DFT results

- PbSnMgSe3 (space group #11): hybrid DFT (HSE06) mean distance from the Mg site to its 4 nearest neighbours 2.578 Å